At the DFT (r2SCAN) level, the lanthanum copper silicide La₈CuSi₂ in C2/m shows a g(EF) of 0.95 per eV per atom.
According to DFT (r2SCAN), the barium rhodium phosphide BaRh₄P₂ in P4₂/mnm has a g(EF) of 0.56 per eV per atom.
According to DFT (r2SCAN), CaOSiSr₂ in P4/mmm has a g(EF) of 0.009 per eV per atom.
At the r²SCAN+U level, PaPu6O12 in R-3 shows a g(EF) of 0.63 per eV per atom.
At the DFT (r2SCAN) level, the calcium silver nitride Ca₆Ag₁₆N in Im-3m shows a g(EF) of 0.30 per eV per atom.
At the DFT (r2SCAN) level, MnPt₃ intermetallic in P6₃/mmc shows a g(EF) of 0.83 per eV per atom.
According to DFT (r2SCAN), the nickel zinc arsenide Ni₂ZnAs in P2₁/c has a g(EF) of 0.39 per eV per atom.
According to DFT (r2SCAN), In5Te in Cmmm has a g(EF) of 0.42 per eV per atom.
According to DFT (r2SCAN), In₇Al intermetallic in Fm-3m has a g(EF) of 0.49 per eV per atom.
At the DFT (r2SCAN) level, the silver tantalum selenide AgTaSe₃ in Cmcm shows a g(EF) of 0.030 per eV per atom.
At the DFT (r2SCAN) level, the scandium molybdenum tin carbide Sc₄Mo₂Sn₃C₃ in C2/c shows a g(EF) of 0.23 per eV per atom.
According to DFT (r2SCAN), La3MgCu2 in P4/mmm has a g(EF) of 0.89 per eV per atom.
At the DFT (r2SCAN) level, Sr₄CuAu₃ intermetallic in Pmm2 shows a g(EF) of 0.59 per eV per atom.
At the r²SCAN+rVV10 level, the potassium sodium uranium telluride K₃NaU₂Te₆ in C2/m shows a g(EF) of 0.19 per eV per atom.
At the DFT (r2SCAN) level, NbP₂Si₂Ti in P4mm shows a g(EF) of 0.27 per eV per atom.
According to DFT (r2SCAN), YRhPt4 in Cmmm has a g(EF) of 0.56 per eV per atom.
According to DFT (r2SCAN), Ni₂Rh₆Pd intermetallic in C2/m has a g(EF) of 1.48 per eV per atom.
At the DFT (r2SCAN) level, Ca₆Ni₂Ag intermetallic in Immm shows a g(EF) of 0.67 per eV per atom.
According to DFT (r2SCAN), BaTi2As2O in P4/mmm has a g(EF) of 0.24 per eV per atom.
At the DFT (r2SCAN) level, Sr₄Ag₃Zn intermetallic in Pmm2 shows a g(EF) of 0.57 per eV per atom.
At the DFT (r2SCAN) level, W₂NiIr intermetallic in Pmmm shows a g(EF) of 0.63 per eV per atom.
According to DFT (r2SCAN), MgPtZn intermetallic in P-62m has a g(EF) of 0.29 per eV per atom.
According to DFT (r2SCAN), the strontium lanthanum rhodium nitride SrLaRh₂N₂ in P-4m2 has a g(EF) of 0.32 per eV per atom.
According to DFT (r2SCAN), Mg3GaAl in Immm has a g(EF) of 0.32 per eV per atom.
According to DFT (r2SCAN), IrSn intermetallic in P6/mmm has a g(EF) of 0.26 per eV per atom.
According to DFT (r2SCAN), CaCu₂In₅ intermetallic in Immm has a g(EF) of 0.26 per eV per atom.
At the DFT (r2SCAN) level, N₂OZr₈ in C2/m shows a g(EF) of 0.58 per eV per atom.
At the DFT (r2SCAN) level, YCmO4 in R-3m shows a g(EF) of 0.67 per eV per atom.
According to DFT (r2SCAN), the barium silver silicide BaAgSi in Immm has a g(EF) of 0.56 per eV per atom.
According to DFT (r2SCAN), Mg₅IrAu₂ intermetallic in Pbam has a g(EF) of 0.22 per eV per atom.
At the DFT (r2SCAN) level, Co3AuAl4 in P4/mmm shows a g(EF) of 0.23 per eV per atom.
At the DFT (r2SCAN) level, La2Rh2In in Immm shows a g(EF) of 0.69 per eV per atom.